| Formula | Space group | Theory | Result |
|---|---|---|---|
| Sc2NbPd9 | P4/mmm | r²SCAN | elastic constant (C11) 261 GPa; elastic constant (C12) 134 GPa; elastic constant (C13) 135 GPa; elastic constant (C33) 255 GPa; elastic constant (C44) 102 GPa; elastic constant (C66) 106 GPa |
| La$_{6}$Ir$_{3}$O | #36 | r²SCAN | elastic constant (C11) 98.9 GPa; elastic constant (C12) 38.2 GPa; elastic constant (C13) 47.5 GPa; elastic constant (C22) 101 GPa; elastic constant (C23) 44.8 GPa; elastic constant (C33) 120 GPa |
| TaV$_{3}$W$_{4}$ | #47 | r²SCAN | elastic constant (C44) 95.2 GPa; elastic constant (C55) 67.9 GPa; elastic constant (C66) 46.8 GPa |
| YMg3Pt | P21/m | r²SCAN | elastic constant (C11) 99.2 GPa; elastic constant (C12) 33.9 GPa; elastic constant (C13) 41.3 GPa; elastic constant (C22) 110 GPa; elastic constant (C23) 24.8 GPa; elastic constant (C33) 113 GPa |
| NiCr$_{2}$S$_{4}$ | #12 | r²SCAN | elastic constant (C11) 134 GPa; elastic constant (C12) 33.5 GPa; elastic constant (C13) 44.0 GPa; elastic constant (C22) 176 GPa; elastic constant (C23) 57.5 GPa; elastic constant (C33) 160 GPa |
| Fe$_{4}$Co$_{5}$ | #139 | r²SCAN | elastic constant (C11) 295 GPa; elastic constant (C12) 147 GPa; elastic constant (C13) 146 GPa; elastic constant (C33) 299 GPa; elastic constant (C44) 146 GPa; elastic constant (C66) 143 GPa |
| TaSbF$_{10}$ | #2 | r2SCAN+rVV10 | elastic constant (C45) 0.2 GPa; elastic constant (C46) 0.5 GPa; elastic constant (C56) 0.6 GPa |
| La$_{4}$BiAsTe$_{2}$ | #10 | r2SCAN+rVV10 | elastic constant (C46) 22.3 GPa |
| TlAg(CO3)2 | R-3 | r²SCAN | elastic constant (C15) -0.1 GPa |
| Sr$_{2}$VF$_{6}$ | #14 | r2SCAN+U | elastic constant (C44) 29.4 GPa; elastic constant (C55) 20.5 GPa; elastic constant (C66) 32.7 GPa; elastic constant (C15) 2.4 GPa; elastic constant (C25) -1.1 GPa; elastic constant (C35) 6.1 GPa |
| BaMg$_{3}$GeN$_{4}$ | #8 | r²SCAN | elastic constant (C44) 76.5 GPa; elastic constant (C55) 83.3 GPa; elastic constant (C66) 84.6 GPa; elastic constant (C15) 2.1 GPa; elastic constant (C25) 0.2 GPa; elastic constant (C35) -7.9 GPa |
| C$_{9}$H$_{13}$NO$_{6}$S | #4 | r2SCAN+rVV10 | elastic constant (C46) 1.8 GPa |